Calculated properties

Na2Cr2O7 (011) (No. 2) (terminated by O over O and 2 O, from the bulk band edges) was studied in HSE, where its surface electron affinity (EA) equals 4.7 eV.

C16H26Cu2N4O12 (10-1) (No. 2) (terminated by H (out of CH3O2) over H (out of H2O), CH (out of CH2O), H, C, H, 2 H, H, O, HO (out of CH2O), C, HO (out of H2O), C3N, CH2O2 (out of CH3O2) and O, from the bulk band edges) was studied in r2SCAN+rVV10, where its surface electron affinity (EA) equals 3.6 eV.

Ga2AlP2Sb (010) (No. 8) (t_film = 4.0 Å) was studied in N12-SX, where its surface electron affinity (EA) equals 3.3 eV.

Ba3In4O9 (01-12) (No. 155) (terminated by O over Ba, from the bulk band edges) was studied in HSE, where its surface electron affinity (EA) equals 2.1 eV.

Within HSE, Ca2MnVO6 (010) (No. 11) (terminated by 2 O over MnV, from the bulk band edges) is found to have a surface electron affinity (EA) of 5.2 eV.

CsKC2 (010) (No. 62) (t_film = 5.9 Å) was studied in HSE, where its surface electron affinity (EA) equals 0.6 eV.

MgNi2O4 (101) (No. 88) (terminated by a half layer of Ni over Mg, from the bulk band edges) was studied in HSE, where its surface electron affinity (EA) equals 2.9 eV.

Within r²SCAN, zircon ErVO4 (101) (terminated by Er over 2 O, from the bulk band edges) (remark: 4f levels left out) is found to have a surface electron affinity (EA) of 2.9 eV.

Mg3CdTe4 (210) (No. 215) (terminated by Cd (out of MgCd) over a half layer of Te, a half layer of Mg and 2 Te, from the bulk band edges) was studied in HSE, where its surface electron affinity (EA) equals 3.2 eV.

KNa2FeO3 (100) (No. 62) (terminated by a half layer of Na4O2 over KFeO, from the bulk band edges) was studied in HSE, where its surface electron affinity (EA) equals 0.0 eV.

Mg4W2O9 (001) (No. 15) (terminated by Mg over 3 O, from the bulk band edges) was studied in r2SCAN+U, where its surface electron affinity (EA) equals 1.7 eV.

SrZn2F6 (010) (No. 12) (t_film = 4.0 Å) was studied in HSE, where its surface electron affinity (EA) equals 2.5 eV.

The (331) surface of Be2C (Fm-3m) (ending in Be over C, from the bulk band edges) was studied in HSE, where its surface electron affinity (EA) equals 2.7 eV.

BiAlO4 (331) (No. 65) (terminated by O over BiAlO2, from the bulk band edges) was studied in r²SCAN, where its surface electron affinity (EA) equals 7.0 eV.

Cu2MgGeTe4 (110) (No. 121) (terminated by Te over 2 Cu, from the bulk band edges) was studied in HSE, where its surface electron affinity (EA) equals 4.9 eV.

Within GGA-PBEsol, BeCuGaSe3 (010) (No. 8) (t_film = 3.8 Å) is found to have a surface electron affinity (EA) of 3.8 eV.

Sn5S6 (010) (No. 12) (t_film = 16.9 Å) was studied in HSE, where its surface electron affinity (EA) equals 4.4 eV.

Within r²SCAN, Ge7Si25 (001) (No. 1) (terminated by Ge3Si over GeSi3, from the bulk band edges) is found to have a surface electron affinity (EA) of 4.2 eV.

HgGeSe (110) (No. 31) (t_film = 13.3 Å) was studied in GGA-PBEsol, where its surface electron affinity (EA) equals 4.5 eV.

Within HSE, stannite-type CuZn2GaSe4 (110) (terminated by Zn2Se2 over CuGaSe2, from the bulk band edges) is found to have a surface electron affinity (EA) of 4.1 eV.

Within r²SCAN, Ag2CdZn3Ga2S8 (010) (No. 1) (terminated by CdZnS2 over GaS, from the bulk band edges) is found to have a surface electron affinity (EA) of 4.2 eV.

Within r²SCAN, Cu2InGaS4 (102) (No. 82) (terminated by S over Cu2InGaS2, from the bulk band edges) is found to have a surface electron affinity (EA) of 4.5 eV.

Within HSE, GaAlN2 (110) (No. 26) (terminated by GaAlN2 over GaAlN2, from the bulk band edges) is found to have a surface electron affinity (EA) of 2.2 eV.

CdFe2O4 spinel ferrite (311) (terminated by a half layer of O over Fe, from the bulk band edges) was studied in HSE, where its surface electron affinity (EA) equals 3.9 eV.

LaInF6 (100) (No. 225) (terminated by F over LaInF4, from the bulk band edges) was studied in HSE, where its surface electron affinity (EA) equals 3.8 eV.

The (10-1) surface of Ba2ZnO3 (C2/c) (ending in BaZn over BaO2, from the bulk band edges) was studied in HSE, where its surface electron affinity (EA) equals -0.2 eV.

Nb2Ru3Ge2 (10-11) (No. 160) (terminated by a half layer of Ge over Ru, Nb, Ru, Ge and Ru, from the bulk band edges) was studied in r²SCAN, where its surface electron affinity (EA) equals 4.1 eV.

Within GGA-PBEsol, TaNbO5 (010) (No. 11) (t_film = 7.7 Å) is found to have a surface electron affinity (EA) of 4.1 eV.

CaMg5P4 (11-20) (No. 164) (t_film = 8.4 Å) was studied in GGA-PBEsol, where its surface electron affinity (EA) equals 3.2 eV.

The (010) surface of lithium azide (LiN3) (C2/m) (9.9 Å film) was studied in HSE, where its surface electron affinity (EA) equals 1.4 eV.

Within HSE, the (0001) surface of CaTiTeO6 (P312) (ending in half a plane of Ca over 3 O, from the bulk band edges) is found to have a surface electron affinity (EA) of 2.2 eV.

Within r²SCAN, Ba2NdBiO6 (11-1) (No. 12) (terminated by Ba2O over O, from the bulk band edges) (remark: 4f levels left out) is found to have a surface electron affinity (EA) of 1.8 eV.